Computed values

When yttrium indium aluminum phosphide (YIn₂AlP₄) [I4/mmm] is calculated with DFT-PBEsol, the volume of the unit cell (16 atoms) is 319.7 Å³.
We ran DFT (r2SCAN) on NbIr₅Al₄ intermetallic [P4/mmm] and found that its volume of the unit cell (10 atoms) is 138.9 Å³.
We ran DFT (r2SCAN) on CuBa₂O₂F [R-3m] and found that its volume of the unit cell (hexagonal axes) is 387.2 Å³ and its number of formula units Z is 3.
When C7H13CoN6 [P21/m] is calculated with r2SCAN+rVV10, the volume of the unit cell is 516.2 Å³, the number of atoms in the cell is 54 and the volume per atom is 9.560 Å³.
When copper niobium molybdenum selenide (Cu₄Nb₄Mo₃Se₁₄) [R-3] is calculated with r2SCAN+rVV10, the volume of the unit cell (hexagonal axes) is 2868 Å³, the number of atoms in the cell is 150 and the volume per atom is 19.12 Å³.
We ran DFT (r2SCAN) on CaIn₄Pb₅ intermetallic [Cmmm] and found that its volume of the unit cell (Z = 2) is 577.4 Å³.
When Zn2Sn2P3Sb [C2] is calculated with DFT-PBEsol, the volume of the unit cell is 387.2 Å³ and the number of formula units Z is 2.
When W₂TeSe₃ [P6₃/mmc] is calculated with r2SCAN+rVV10, the volume of the unit cell is 529.9 Å³ and the number of formula units Z is 4.